compound  symmetry  functional  remark  magnetic moment [μB per formula unit]
KMg₃Pt₂  #191  r²SCAN+rVV10  -  0.00
CoCuTiZn  #216  GAM  other calculations of this phase find no net moment  0.91